Computed values

Calculations on AuAlTe<sub>2</sub> (Ibam) with r2SCAN+rVV10 yield an upper limit of the phonon spectrum of 369 cm-1, a first moment of the normalized phonon density of states of 141 cm-1, a Debye temperature from the first moment of the phonon density of states of 270 K, a max. phononic bandgap width of 63 cm-1, a zero-point energy (ZPE) of 26.2 meV atom⁻¹ and a specific heat at constant volume at 298 K of 0.197 J/(g K).

With r²SCAN, we obtain for ordered NiGe<sub>0.25</sub>Si<sub>0.75</sub> (P2<sub>1</sub>/m) an upper limit of the phonon spectrum of 402 cm-1, a first moment of the normalized phonon density of states of 242 cm-1, a Debye temperature from the first moment of the phonon density of states of 464 K, a max. phononic bandgap width of 0 cm-1, a zero-point energy (ZPE) of 45.0 meV atom⁻¹ and a specific heat at constant volume at 298 K of 0.450 J/(g K).

With r2SCAN+rVV10, we obtain for AgCdInSe<sub>3</sub> (Cm) (remark: may be too low, without LO-TO splitting) an upper limit of the phonon spectrum of 236 cm-1.

With r²SCAN, we obtain for NASICON-type SrTi<sub>4</sub>(PO<sub>4</sub>)<sub>6</sub> an upper limit of the phonon spectrum of 1236 cm-1, a highest LO phonon frequency at Γ of 1236 cm-1, a first moment of the normalized phonon density of states of 499 cm-1, a Debye temperature from the first moment of the phonon density of states of 957 K, a max. phononic bandgap width of 296 cm-1 and a zero-point energy (ZPE) of 92.7 meV atom⁻¹.

Calculations on potassium hexafluorouranate(IV) (P-62m) with r2SCAN+U yield an upper limit of the phonon spectrum of 462 cm-1, a first moment of the normalized phonon density of states of 222 cm-1, a Debye temperature from the first moment of the phonon density of states of 426 K, a max. phononic bandgap width of 13 cm-1, a zero-point energy (ZPE) of 41.3 meV atom⁻¹ and a specific heat at constant volume at 298 K of 0.467 J/(g K).

With r2SCAN+U, we obtain for SrCrF<sub>4</sub> (I4/mcm) an upper limit of the phonon spectrum of 565 cm-1, a highest LO phonon frequency at Γ of 562 cm-1, a first moment of the normalized phonon density of states of 244 cm-1, a Debye temperature from the first moment of the phonon density of states of 469 K, a max. phononic bandgap width of 44 cm-1 and a zero-point energy (ZPE) of 45.4 meV atom⁻¹.

With r²SCAN, we obtain for Zr<sub>4</sub>GaC<sub>2</sub> (Cmcm) an upper limit of the phonon spectrum of 558 cm-1, a first moment of the normalized phonon density of states of 271 cm-1, a Debye temperature from the first moment of the phonon density of states of 519 K, a max. phononic bandgap width of 130 cm-1, a zero-point energy (ZPE) of 50.4 meV atom⁻¹ and a specific heat at constant volume at 298 K of 0.323 J/(g K).

Calculations on NaBa<sub>3</sub>RuO<sub>6</sub> (R-3c) with r²SCAN yield an upper limit of the phonon spectrum of 624 cm-1, a first moment of the normalized phonon density of states of 268 cm-1, a Debye temperature from the first moment of the phonon density of states of 514 K, a max. phononic bandgap width of 24 cm-1, a zero-point energy (ZPE) of 49.9 meV atom⁻¹ and a specific heat at constant volume at 298 K of 0.368 J/(g K).

Calculations on Cu<sub>2</sub>ScGaO<sub>4</sub> (P-3m1) with r²SCAN yield an upper limit of the phonon spectrum of 764 cm-1, a highest LO phonon frequency at Γ of 762 cm-1, a first moment of the normalized phonon density of states of 339 cm-1, a Debye temperature from the first moment of the phonon density of states of 651 K, a max. phononic bandgap width of 36 cm-1 and a zero-point energy (ZPE) of 63.1 meV atom⁻¹.

Calculations on KPb<sub>2</sub>(CO<sub>3</sub>)<sub>2</sub>F (P6<sub>3</sub>/mmc) with r2SCAN+rVV10 yield an upper limit of the phonon spectrum of 1511 cm-1, a highest LO phonon frequency at Γ of 1511 cm-1, a first moment of the normalized phonon density of states of 442 cm-1, a Debye temperature from the first moment of the phonon density of states of 848 K, a max. phononic bandgap width of 327 cm-1 and a zero-point energy (ZPE) of 82.2 meV atom⁻¹.

With r2SCAN+rVV10, we obtain for RbInTe<sub>2</sub> (I4/mcm) an upper limit of the phonon spectrum of 190 cm-1, a first moment of the normalized phonon density of states of 93 cm-1, a Debye temperature from the first moment of the phonon density of states of 179 K, a max. phononic bandgap width of 8 cm-1, a zero-point energy (ZPE) of 17.3 meV atom⁻¹ and a specific heat at constant volume at 298 K of 0.215 J/(g K).

With r2SCAN+rVV10, we obtain for Am<sub>4</sub>OBr<sub>6</sub> (P6<sub>3</sub>mc) an upper limit of the phonon spectrum of 366 cm-1, a highest LO phonon frequency at Γ of 366 cm-1, a first moment of the normalized phonon density of states of 110 cm-1, a Debye temperature from the first moment of the phonon density of states of 211 K, a max. phononic bandgap width of 190 cm-1 and a zero-point energy (ZPE) of 20.4 meV atom⁻¹.

With r2SCAN+rVV10, we obtain for In4Se3S (P63mc) an upper limit of the phonon spectrum of 294 cm-1, a first moment of the normalized phonon density of states of 142 cm-1, a Debye temperature from the first moment of the phonon density of states of 273 K, a max. phononic bandgap width of 34 cm-1, a zero-point energy (ZPE) of 26.5 meV atom⁻¹ and a specific heat at constant volume at 298 K of 0.261 J/(g K).

With r2SCAN+rVV10, we obtain for Ba2CdS3 (Pnma) an upper limit of the phonon spectrum of 303 cm-1, a highest LO phonon frequency at Γ of 303 cm-1, a first moment of the normalized phonon density of states of 149 cm-1, a Debye temperature from the first moment of the phonon density of states of 285 K, a max. phononic bandgap width of 0 cm-1 and a zero-point energy (ZPE) of 27.7 meV atom⁻¹.

Calculations on mullite-type LaMn<sub>2</sub>O<sub>5</sub> with r2SCAN+U yield an upper limit of the phonon spectrum of 692 cm-1, a highest LO phonon frequency at Γ of 674 cm-1, a first moment of the normalized phonon density of states of 369 cm-1, a Debye temperature from the first moment of the phonon density of states of 708 K, a max. phononic bandgap width of 0 cm-1 and a zero-point energy (ZPE) of 68.7 meV atom⁻¹.

With r2SCAN+rVV10, we obtain for ZrSnF<sub>6</sub> (P2/c) an upper limit of the phonon spectrum of 590 cm-1, a highest LO phonon frequency at Γ of 590 cm-1, a first moment of the normalized phonon density of states of 259 cm-1, a Debye temperature from the first moment of the phonon density of states of 497 K, a max. phononic bandgap width of 0 cm-1 and a zero-point energy (ZPE) of 48.2 meV atom⁻¹.

With r²SCAN, we obtain for RbLi6(BO3)2F (Pnma, orthorhombic) an upper limit of the phonon spectrum of 1396 cm-1, a highest LO phonon frequency at Γ of 1396 cm-1, a first moment of the normalized phonon density of states of 474 cm-1, a Debye temperature from the first moment of the phonon density of states of 909 K, a max. phononic bandgap width of 243 cm-1 and a zero-point energy (ZPE) of 88.2 meV atom⁻¹.

With r2SCAN+rVV10, we obtain for Ba<sub>6</sub>TeSe<sub>2</sub>S<sub>3</sub> (C2/m) an upper limit of the phonon spectrum of 235 cm-1, a highest LO phonon frequency at Γ of 235 cm-1, a first moment of the normalized phonon density of states of 111 cm-1, a Debye temperature from the first moment of the phonon density of states of 214 K, a max. phononic bandgap width of 0 cm-1 and a zero-point energy (ZPE) of 20.7 meV atom⁻¹.

Calculations on potassium dimolybdate (P-1) with r²SCAN yield an upper limit of the phonon spectrum of 962 cm-1, a highest LO phonon frequency at Γ of 958 cm-1, a first moment of the normalized phonon density of states of 350 cm-1, a Debye temperature from the first moment of the phonon density of states of 672 K, a max. phononic bandgap width of 165 cm-1 and a zero-point energy (ZPE) of 65.2 meV atom⁻¹.

Calculations on ordered Cs<sub>0.5</sub>Li<sub>0.5</sub>Cl (C2/c) with r2SCAN+rVV10 yield an upper limit of the phonon spectrum of 437 cm-1, a highest LO phonon frequency at Γ of 437 cm-1, a first moment of the normalized phonon density of states of 168 cm-1, a Debye temperature from the first moment of the phonon density of states of 322 K, a max. phononic bandgap width of 109 cm-1 and a zero-point energy (ZPE) of 31.2 meV atom⁻¹.

Calculations on OsOCl<sub>2</sub> (Immm) with r2SCAN+rVV10 yield an upper limit of the phonon spectrum of 926 cm-1, a highest LO phonon frequency at Γ of 871 cm-1, a first moment of the normalized phonon density of states of 293 cm-1, a Debye temperature from the first moment of the phonon density of states of 563 K, a max. phononic bandgap width of 342 cm-1 and a zero-point energy (ZPE) of 54.6 meV atom⁻¹.

With r²SCAN, we obtain for Ba5Rh2O9 (P321) (remark: may be too low, without LO-TO splitting) an upper limit of the phonon spectrum of 593 cm-1.

With r²SCAN, we obtain for TlAgV<sub>2</sub>O<sub>6</sub> (C2/c) an upper limit of the phonon spectrum of 963 cm-1, a highest LO phonon frequency at Γ of 961 cm-1, a first moment of the normalized phonon density of states of 332 cm-1, a Debye temperature from the first moment of the phonon density of states of 637 K, a max. phononic bandgap width of 118 cm-1 and a zero-point energy (ZPE) of 61.8 meV atom⁻¹.

Calculations on Sm<sub>4</sub>O<sub>4</sub>Se<sub>3</sub> (Amm2) with r²SCAN yield an upper limit of the phonon spectrum of 576 cm-1, a highest LO phonon frequency at Γ of 533 cm-1, a first moment of the normalized phonon density of states of 234 cm-1, a Debye temperature from the first moment of the phonon density of states of 449 K, a max. phononic bandgap width of 84 cm-1 and a zero-point energy (ZPE) of 43.6 meV atom⁻¹.